r²SCAN+rVV10 gives the cubic Ar(100)/orthorhombic Sr2Ge(001) interface an interface separation energy of 0.0961 J/m², a shortest distance across the interface of 3.44 Å and an interfacial dipole of -0.460 eV.
r²SCAN+rVV10 gives the tetragonal NbPd3(001)/hexagonal NbN(10-10) interface an interface separation energy of 3.43 J/m², a shortest distance across the interface of 2.03 Å and a V_CPD of -0.84 eV.
r²SCAN+rVV10 predicts that the cubic SrO(100)/trigonal CaMg2As2(0001) interface, fit 2 has an interface separation energy of 1.16 J/m², a shortest distance across the interface of 1.97 Å and an interfacial dipole of -2.15 eV.
r²SCAN+rVV10 gives the cubic SrTe(100)/monoclinic HfO2(11-1) interface an interface separation energy of 0.624 J/m², a shortest distance across the interface of 2.42 Å and an interfacial dipole of -0.376 eV.
r²SCAN+rVV10 gives Pd(111) on Si3N4(10−10) (β-silicon nitride structure) (remark: this method failed its lab check) a work of interfacial separation per unit area of 2.44 J/m², an adhesion energy Wad (capped at twice the metal's surface energy) of 2.44 J/m² and a Young's contact angle of 73 deg.
r²SCAN+rVV10 predicts that the cubic Li2Te(111)/monoclinic MnPS3(001) interface has an interface separation energy of 0.23 J/m², a shortest distance across the interface of 2.79 Å and an interfacial dipole of 0.07 eV.
r²SCAN+rVV10 gives the cubic GaSb(110)/tetragonal ZrO2(001) interface, fit 2 an interface separation energy of 0.348 J/m², a shortest distance across the interface of 1.97 Å and an interfacial dipole of -0.140 eV.
r²SCAN+rVV10 gives the cubic LaS(100)/tetragonal CuAl2(110) interface, fit 2 an interface separation energy of 1.64 J/m², a shortest distance across the interface of 2.47 Å and a V_CPD of -2.44 eV.
r²SCAN+rVV10 predicts that I41/amd HfSiO4(100) on F-43m InP(110) has an interface separation energy of 0.94 J/m², a shortest distance across the interface of 2.24 Å and an interfacial dipole of 0.26 eV.
r²SCAN+rVV10 predicts that the rhombohedral NaErS2(0001)/cubic PbSe(111) interface has an interface separation energy of 0.86 J/m², a shortest distance across the interface of 2.77 Å and an interfacial dipole of -2.18 eV.
r²SCAN+rVV10 gives the cubic CdTe(110)/cubic ZrO2(111) interface, fit 2 an interface separation energy of 0.398 J/m², a shortest distance across the interface of 2.30 Å and an interfacial dipole of 0.214 eV.
r²SCAN+rVV10 predicts that BeO(10−10) with a Pd(111) overlayer (remark: this method failed a lab check: a work of adhesion's change between two substrates) has a work of interfacial separation per unit area of 0.90 J/m², an adhesion energy Wad (capped at twice the metal's surface energy) of 0.90 J/m² and a Young's contact angle of 122 deg.
r²SCAN+rVV10 predicts that Fm-3m NbN(100) on F-43m TiPtSn(100) (remark: this method failed a lab check: work of separation) has an interface separation energy of 1.86 J/m².
r²SCAN+rVV10 predicts that the α-SnWO4(010)/hexagonal GaN(11-20) interface has an interface separation energy of 0.839 J/m², a shortest distance across the interface of 2.26 Å and an interfacial dipole of -0.212 eV.
r²SCAN+rVV10 gives the fcc Rh(110)/tetragonal YPO4(100) interface (remark: this method failed a lab check: work of separation) an interface separation energy of 0.984 J/m².
r²SCAN+rVV10 gives the cubic NbO(100)/tetragonal ZrO2(001) interface (remark: this method failed a lab check: work of separation) an interface separation energy of 1.89 J/m².